r2SCAN+rVV10 run on Ba3CoO5 (P4/ncc), (111) surface finished: surface energy γ = 0.94 J m⁻²
vdW-DF-cx run on ordered Hg0.4Zn0.6S0.8Se0.2 (Cm, monoclinic), (010)-oriented surface, film 3.9 angstroms in thickness (remark: doubtful: it includes the strain energy of another functional's geometry) finished: surface energy γ = 0.52 J m⁻²
DFT (PBEsol) run on La3TiO (Pm-3m), (110) surface (remark: perhaps lowered by a distortion) finished: surface energy γ = 1.08 J m⁻²
r2SCAN meta-GGA run on Ba4Cu2O7 (P2_1/c, monoclinic), (001)-oriented surface, terminated by O over Ba, O and Cu finished: surface energy γ = 0.82 J m⁻²
r2SCAN meta-GGA run on Be8BCl3F16 (Imm2, orthorhombic), (031)-oriented surface finished: surface energy γ = 0.45 J m⁻²
SevenNet-l3i5 (machine-learned potential) run on LiVF4 (Cmmm, orthorhombic), (100)-oriented surface, film 9.6 angstroms in thickness finished: surface energy γ = 1.62 J m⁻²
r2SCAN meta-GGA run on Ta2VC2 (C2/m), (010) surface, ending in Ta2VC2 over Ta2VC2 finished: surface energy γ = 2.22 J m⁻²
r2SCAN meta-GGA run on CrN2 (P6_3/mmc, hexagonal), (10-12)-oriented surface, non-spin-polarized finished: surface energy γ = 2.67 J m⁻²
SevenNet-0+D3(BJ) (machine-learned potential) run on SrMg2O3 (Immm, orthorhombic), (010)-oriented surface, film 4.1 angstroms in thickness finished: surface energy γ = 1.14 J m⁻²
DFT (PBEsol) run on V3PO7 (R3m, rhombohedral), (11-20)-oriented surface, film 4.0 angstroms in thickness finished: surface energy γ = 1.54 J m⁻²
HISS run on AgCl (R3m, rhombohedral), (11-20)-oriented surface, film 8.4 angstroms in thickness (remark: doubtful: it includes the strain energy of another functional's geometry) finished: surface energy γ = 0.20 J m⁻²
r2SCAN meta-GGA run on YAlGeO5 (Pbam, orthorhombic), (121)-oriented surface finished: surface energy γ = 1.56 J m⁻²
r2SCAN+rVV10 run on EuPdHg2 (Cmcm, orthorhombic), (112)-oriented surface finished: surface energy γ = 0.98 J m⁻²
r2SCAN+U run on alpha-FeO(OH), (100)-oriented surface, terminated by O over H finished: surface energy γ = 0.66 J m⁻²; vs experiment: FeO(OH) (lepidocrocite (γ), Cmcm): mean surface energy 0.62 J/m² (surface enthalpy, unhydrated surface)
r2SCAN meta-GGA run on Zr2CO (R-3m), (10-11) surface, ending in half a plane of O over Zr finished: surface energy γ = 2.05 J m⁻²
r2SCAN meta-GGA run on Ag2MnSiS4 (I-4, tetragonal), (101)-oriented surface (remark: may be polar) finished: surface energy γ = 0.49 J m⁻²
r2SCAN meta-GGA run on CuIn2S3I (Cm, monoclinic), (010)-oriented surface finished: surface energy γ = 0.48 J m⁻²
DFT (PBEsol) run on IrPdGe (P4/nmm, tetragonal), (100)-oriented surface, film 3.8 angstroms in thickness finished: surface energy γ = 1.67 J m⁻²
r2SCAN meta-GGA run on Fe4AlSi3 (P4/mmm, tetragonal), (113)-oriented surface, non-spin-polarized finished: surface energy γ = 2.73 J m⁻²
r2SCAN meta-GGA run on NdGd3Ge4O14 (R-3m), (11-20) surface finished: surface energy γ = 1.14 J m⁻²
r2SCAN meta-GGA run on Ti3Ag2 (I4/mmm, tetragonal), (001)-oriented surface finished: surface energy γ = 0.92 J m⁻²
r2SCAN meta-GGA run on antiperovskite Ca3BiN (Pm-3m), (210) surface finished: surface energy γ = 1.05 J m⁻²
r2SCAN meta-GGA run on Ca10Cr6BO26 (P-1, triclinic), (100)-oriented surface (remark: perhaps lowered by a distortion) finished: surface energy γ = 0.75 J m⁻²
r2SCAN meta-GGA run on Ba24Rh(BO3)8P7 (P-3m1), (11-22) surface finished: surface energy γ = 0.65 J m⁻²
EAM (force field) run on Zr2TiAu (P4/mmm, tetragonal), (110)-oriented surface, film 6.6 angstroms in thickness finished: surface energy γ = 1.31 J m⁻²
r2SCAN meta-GGA run on SrPtTeO6 (P312), (11-20) surface, 10.5 Å film finished: surface energy γ = 1.58 J m⁻²
MS-PBEl run on CaCu2Al2 (P4/nmm, tetragonal), (100)-oriented surface, film 6.2 angstroms in thickness (remark: doubtful: it includes the strain energy of another functional's geometry) finished: surface energy γ = 1.14 J m⁻²
DFT (PBEsol) run on TaNb4S4 (I4/m, tetragonal), (310)-oriented surface finished: surface energy γ = 1.27 J m⁻²
r2SCAN meta-GGA run on Zn3Al2S6 (R3), (01-12) surface finished: surface energy γ = 0.72 J m⁻²
r2SCAN+rVV10 run on Ba2Sr2MgCdMo2O12 (R-3), (21-34) surface finished: surface energy γ = 1.29 J m⁻²
r2SCAN meta-GGA run on C40 TaSi2, (20-21)-oriented surface finished: surface energy γ = 2.32 J m⁻²
r2SCAN meta-GGA run on CuRh(SO4)2 (C2/m, monoclinic), (10-1)-oriented surface, terminated by 3 O over O finished: surface energy γ = 0.36 J m⁻²